First-principles data

formula	symmetry	functional	remark	result
rhombohedral Ba₂Ac₃As₄	R3̄m, rhombohedral	r²SCAN	-	volume of the unit cell (hexagonal axes) 1069 Å³; number of atoms in the cell 27
Ti10PbSi	C2/m	r²SCAN	-	unit cell volume 412.2 Å³; number of atoms in the cell 24
tetragonal Ta₅Mo	P4/mmm, tetragonal	BLYP	-	cell volume 110.1 Å³; number of atoms in the cell 6; volume per atom 18.36 Å³
rhombohedral Zn₃S₂Se	R3m, rhombohedral	r²SCAN	-	cell volume (hexagonal axes) 370.9 Å³; number of atoms in the cell 18
triclinic sodium antimony disulfide	P1, triclinic	r²SCAN	-	conventional cell volume (24 atoms) 595.9 Å³
triclinic FeRuP₈	P1̄, triclinic	r²SCAN	-	volume of the conventional unit cell (10 atoms) 149.0 Å³
orthorhombic WSi₂C₃	Imm2, orthorhombic	HSE06	-	unit cell volume 133.5 Å³; number of formula units Z 2
CaMg3Bi2N6	P1	r²SCAN	-	volume of the conventional unit cell 183.8 Å³; number of formula units Z 1
cubic double perovskite AgBa₂IO₆	-	PBE	-	volume of the unit cell 624.8 Å³; number of formula units Z 4; volume per atom 15.62 Å³
rhombohedral Pb₅SSeTe₃	R3m, rhombohedral	PET-MAD-S 1.6 (machine-learned potential)	-	unit cell volume (hexagonal axes) 967.6 Å³; number of atoms in the cell 30
InAlTe2	Pnma	LDA	-	unit cell volume 478.7 Å³; number of formula units Z 4
monoclinic Pb₃TiO₆	Cm, monoclinic	r²SCAN	-	unit cell volume (20 atoms) 300.8 Å³; volume per atom 15.04 Å³
Na2InGaSe4	Amm2	PBEsol	-	unit cell volume 453.1 Å³; number of formula units Z 2; volume per atom 28.32 Å³
orthorhombic bromine trifluoride	Cmc2₁, orthorhombic	vdW-DF-C09	doubtful: it relaxed to a cell whose proportions differ from the given one's by over 8%	volume of the conventional unit cell 236.1 Å³; number of formula units Z 4
half-Heusler TiNiSn	F-43m	PBEsol	-	unit-cell volume 202.2 Å³; number of formula units Z 4
defect chalcopyrite mercury thiogallate	-	HSEsol	-	unit cell volume (Z = 2) 310.1 Å³; volume per atom 22.15 Å³